First-principles data

WZ InP | GGA-PBE | unit cell volume 106.1 Å³ | number of formula units Z 2
LaTa5O14 [Pmma, No. 51] | r²SCAN | unit cell volume 485.6 Å³ | number of formula units Z 2
MoCd4 [Im-3m, No. 229] | WC | unit cell volume (Z = 2) 256.7 Å³
MnSn3 [P-1, No. 2] | r²SCAN | unit cell volume (Z = 2) 193.5 Å³ | volume per atom 24.19 Å³
VMo7 [P4/mmm, No. 123] | r²SCAN | unit cell volume 122.7 Å³ | number of atoms in the cell 8
Ba3MgO4 [Pm-3m] | GGA-PBEsol | unit cell volume 149.7 Å³ | number of atoms in the cell 8 | volume per atom 18.71 Å³
CsPdSe2 [C2/m, No. 12] | r²SCAN+rVV10 | unit cell volume 983.0 Å³ | number of atoms in the cell 32
B2 PdCu | HISS | unit cell volume (2 atoms) 27.03 Å³
alpha-ZrNBr | PBE+D3(BJ) | unit cell volume 128.3 Å³ | number of atoms in the cell 6 | volume per atom 21.38 Å³
Nb3TeCl7 [P3m1, No. 156] | r²SCAN+rVV10 | unit cell volume (11 atoms) 272.8 Å³
Co3Al4 [C2/m, No. 12] | r²SCAN | unit cell volume 177.4 Å³ | number of atoms in the cell 14
Na(NH3)I [P21/m, No. 11] | r²SCAN+rVV10 | unit cell volume (12 atoms) 202.4 Å³
TiNb2CN2 [P-3m1] | GGA-PBEsol | unit cell volume (6 atoms) 61.78 Å³ | volume per atom 10.30 Å³
ZrTiGe2Si2 [F222, No. 22] | PET-OMat-S (machine-learned potential) | unit cell volume 394.8 Å³ | number of formula units Z 4
FeVO3(TeO3) [Pm] | GGA-PBE | unit cell volume 415.4 Å³ | number of atoms in the cell 18 | volume per atom 23.08 Å³
Mg6Tl3InGa6 [C2, No. 5] | MACE-MPA-0 (machine-learned potential) | unit cell volume (Z = 2) 711.7 Å³ | volume per atom 22.24 Å³
LaPb2TaO6 [P4/mmm, No. 123] | WC | unit cell volume 159.6 Å³ | number of atoms in the cell 10 | volume per atom 15.96 Å³
CuAu-type InGaP2 | GGA-PBE | unit cell volume 94.17 Å³ | number of formula units Z 1
Fe5Co3Ni2 [P4/mmm, No. 123] | PET-OMat-S (machine-learned potential) | unit cell volume (Z = 1) 114.5 Å³
NbS3-I [P-1, No. 2] | r²SCAN+D4 | unit cell volume (16 atoms) 309.9 Å³ | volume per atom 19.37 Å³
TiGe2 [I4/mmm, No. 139] | PET-OMat-S (machine-learned potential) | unit cell volume (6 atoms) 98.66 Å³ | volume per atom 16.44 Å³
ordered In0.5Ga0.5N [Pmc21, No. 26] | PET-OMAD-S (machine-learned potential) | unit cell volume (16 atoms) 213.2 Å³
K2HfCl2I4 [C2/m] | GGA-PBEsol | unit cell volume (Z = 2) 645.3 Å³
Fe2Ru3CoAl6 [Amm2, No. 38] | GGA-PBEsol | unit cell volume 298.1 Å³ | number of formula units Z 2 | volume per atom 12.42 Å³
Ru2PtNiAl4 [P4mm, No. 99] | PET-OMat-S (machine-learned potential) | unit cell volume 107.8 Å³ | number of atoms in the cell 8
Hf6FeSi2 [P-62m, No. 189] | r²SCAN | unit cell volume 167.8 Å³ | number of formula units Z 1 | volume per atom 18.65 Å³
Ba4Sn [P4/nbm, No. 125] | r²SCAN | unit cell volume (10 atoms) 567.6 Å³
Na2InSb [Fm-3m, No. 225] | r²SCAN | unit cell volume (16 atoms) 423.0 Å³
RbNaZn2As2 [P4mm, No. 99] | PET-OMAD-S (machine-learned potential) | unit cell volume 143.7 Å³ | number of formula units Z 1
Ho2GeI2 [R-3m, No. 166] | r²SCAN+rVV10 | unit cell volume (hexagonal axes, Z = 3) 475.9 Å³
BaVNiAs2 [I-4m2, No. 119] | SevenNet-0 (machine-learned potential) | unit cell volume 213.6 Å³ | number of atoms in the cell 10
PtRuAl2 [Fm-3m, No. 225] | r²SCAN | unit cell volume (Z = 4) 216.9 Å³